According to vdW-DF-cx, Sr8K2Te9 [R-3m, rhombohedral] has a volume of the unit cell (hexagonal axes, 57 atoms) of 2111 Å³.
At the DFT-r2SCAN level, Fe10Ni7O24 [P-1, triclinic] shows a volume of the unit cell of 418.6 Å³ and a number of atoms in the cell of 41.
According to DFT-r2SCAN, ZnSc2O [R-3m] has a volume of the unit cell (hexagonal axes, 12 atoms) of 182.7 Å³.
At the DFT-PBEsol level, PbAuZr [Pnma, orthorhombic] shows a volume of the unit cell of 253.7 Å³ and a number of formula units Z of 4.
At the WC level, Cu2AgPSe4 [I-42m, tetragonal] shows a volume of the unit cell (Z = 2) of 342.0 Å³.
According to PET-OMAD-S (machine-learned potential), Cu2Pd3W [P4/mmm, tetragonal] has a volume of the unit cell (6 atoms) of 81.81 Å³ and a volume per atom of 13.63 Å³.
At the DFT-r2SCAN level, Mg2Ge2PSb3 [C2, monoclinic] shows a volume of the unit cell of 459.9 Å³ and a number of atoms in the cell of 16.
At the DFT-PBEsol level, Rh3Ag2Co2 [Cm, monoclinic] shows a volume of the unit cell of 191.0 Å³ and a number of formula units Z of 2.